DFT results

Formula, Space group, Case, Theory, V/N [Å³ per atom]
trigonal Li₃S₃ScTe₃Y₂, "P31m, #157", -, PET-MAD-S 1.6 (machine-learned potential), 25.7
tetragonal Ag₂LaY₃, "P4/mmm, #123", [110] axis strained uniaxially by +2.4%, HSE06 hybrid DFT, 28.6
tetragonal La₂NORh₄Si₄, "P4/mmm, #123", -, r2SCAN meta-GGA, 15.9
monoclinic C₅Fe₃Y₄, "C2/m, #12", -, r2SCAN meta-GGA, 15.2
tetragonal Hf₂Ni₉Sn, "P4/mmm, #123", -, r2SCAN meta-GGA, 12.6
Ni7In2GaAs2, C2/m, -, r2SCAN meta-GGA, 14.5
monoclinic Ac₂K₃O₆Pu, "C2/m, #12", -, r2SCAN meta-GGA, 19.2
triclinic BiO₅Tc, "P-1, #2", -, r2SCAN meta-GGA, 16.8
rhombohedral N₂YZr, "R-3m, #166", -, r2SCAN meta-GGA, 13.2
orthorhombic Ga₉Rh₂Sc₃, "Immm, #71", -, r2SCAN meta-GGA, 16.4
TiCrC, P-62m, -, r2SCAN meta-GGA, 10.2
trigonal CsIO₆Si, "P312, #149", -, SevenNet-0 (machine-learned potential), 16.4
tetragonal Au₃Mo, "I4/mmm, #139", -, PET-OMat-S (machine-learned potential), 17.3
monoclinic MnTe₈Zr₄, "C2/m, #12", -, r²SCAN+rVV10, 28.5
orthorhombic ordered BeSe₀.₅S₀.₅, "Imma, #74", -, rVV10, 17.6
tetragonal AgInPo₄Zn₂, "I-42m, #121", -, r2SCAN meta-GGA, 34.4